Simulation summary

## LiBe4BN4 (space group R-3m, rhombohedral)
DFT (r2SCAN) results
conventional cell volume (hexagonal axes): 227.1 Å³
number of atoms in the cell: 30

## elemental nitrogen (N) (space group P63/mmc, hexagonal)
DFT (LDA) results
conventional cell volume (4 atoms): 70.43 Å³
volume per atom: 17.61 Å³